DFT results

| crystal | space group | functional | remark | result |
|---|---|---|---|---|
| MnP-type PdGe | - | PBEsol | - | unit cell volume 126.6 Å³; number of atoms in the cell 8 |
| Sr4NbSb3O14 | #8 | r2SCAN | - | unit-cell volume 618.0 Å³; number of formula units Z 2 |
| PdSe2I | #51 | r2SCAN | - | unit cell volume 202.0 Å³; number of formula units Z 2; volume per atom 25.25 Å³ |
| Fe2TiAl | Fm-3m | r2SCAN | - | unit cell volume 194.2 Å³; number of formula units Z 4; volume per atom 12.14 Å³ |
| RuCo2Ni2Si10 | I4mm | GFN1-xTB (tight binding) | doubtful: it relaxed to a cell whose proportions differ from the given one's by over 8% | cell volume V 444.7 Å³; number of formula units Z 2 |
| Ba2HgP2 | #139 | SOGGA | - | unit cell volume (10 atoms) 334.6 Å³ |
| Ba2Ag5BiS6 | #12 | r2SCAN | - | cell volume 663.6 Å³; number of formula units Z 2 |
| BaAuH3 | R3m | HSE06 | - | cell volume V (hexagonal axes) 246.8 Å³; number of atoms in the cell 15; volume per atom 16.45 Å³ |